Calculated properties

At the LDA level, Au2Br3Cl [Pm] (remark: doubtful: it relaxed to a cell whose proportions differ from the given one's by over 8%) shows a unit-cell volume of 151.4 Å³ and a number of formula units Z of 1. At the MACE-MPA-0 (machine-learned potential) level, the strontium hafnium zirconium oxide Sr2HfZrO6 [Fm-3m] shows a unit-cell volume of 579.4 Å³ and a number of formula units Z of 4. According to PBE+U, the potassium titanium vanadium oxide K2Ti3VO9 [C2/m] has a unit-cell volume of 825.6 Å³ and a number of formula units Z of 4. At the PBE level, the copper manganese gallium selenide Cu2MnGaSe4 [I-4] shows a conventional cell volume (Z = 2) of 360.7 Å³ and a volume per atom of 22.54 Å³. According to rVV10, tungsten trioxide [P6/mmm] has a volume of the conventional unit cell (Z = 1) of 44.30 Å³. According to r2SCAN, F3K5Na2O2 [I4/mmm] has a unit cell volume (24 atoms) of 432.2 Å³. According to PBEsol, dicobalt silicide [P6_3/mmc] has a volume of the conventional unit cell of 61.88 Å³, a number of formula units Z of 2 and a volume per atom of 10.31 Å³. According to LDA, rock salt tin monosulfide has a unit cell volume of 185.3 Å³ and a number of formula units Z of 4. At the r2SCAN level, the zirconium niobium carbide ZrNb3C4 [R-3m] shows a unit cell volume (hexagonal axes, Z = 3) of 279.8 Å³. According to r²SCAN+D3(BJ), HfSe2Te2Zr [C2/m] has a unit cell volume of 342.9 Å³ and a number of formula units Z of 2. According to r²SCAN+U, the gadolinium scandium tungsten oxide GdScWO6 [P2/c] has a unit cell volume (36 atoms) of 436.7 Å³ and a volume per atom of 12.13 Å³. According to PET-OMat-S (machine-learned potential), BSc3Sn [Pm-3m] has a cell volume of 101.0 Å³ and a number of formula units Z of 1. According to PET-OMAD-S (machine-learned potential), rhombohedral BaTiO3 [R3m] has a unit cell volume (hexagonal axes) of 191.6 Å³ and a number of atoms in the cell of 15. According to r2SCAN, intermetallic HfNi [Fd-3m] has a volume of the unit cell (Z = 8) of 238.7 Å³. At the TPSS level, the manganese hafnium fluoride MnHfF6 [Fm-3m] shows a unit cell volume (32 atoms) of 558.2 Å³. According to PET-OMat-S (machine-learned potential), intermetallic La3Au3Al5Ga [Cm] has a conventional cell volume (Z = 2) of 543.0 Å³ and a volume per atom of 22.62 Å³. At the PET-MAD-S 1.6 (machine-learned potential) level, AsGa2In2P3 [Amm2] shows a unit cell volume (16 atoms) of 376.4 Å³. According to PBE+D3(BJ), S3SeSnV [Cm] has a unit cell volume (Z = 2) of 247.3 Å³ and a volume per atom of 20.61 Å³. According to r2SCAN, the indium niobium oxide In2NbO3 [P-3] has a volume of the unit cell (12 atoms) of 209.8 Å³. According to r2SCAN, intermetallic Ta2VNi6Ga3 [Cmcm] has a volume of the conventional unit cell of 627.4 Å³ and a number of formula units Z of 4. At the r2SCAN level, the vanadium palladium carbide V2PdC [R-3m] shows a unit cell volume (hexagonal axes, 12 atoms) of 141.1 Å³. According to EAM (force field), dhcp copper has a unit cell volume (4 atoms) of 47.60 Å³. At the r2SCAN level, MgAl2Si2 [P-3m1] shows a cell volume V of 95.40 Å³, a number of formula units Z of 1 and a volume per atom of 19.08 Å³. According to r2SCAN, intermetallic ThIr2Zn2 [I4/mmm] has a cell volume of 183.3 Å³ and a number of atoms in the cell of 10.